DFT results

When MgSbTe2Br in C2/m is calculated with LDA, the cell volume V is 603.2 Å³ and the number of formula units Z is 4.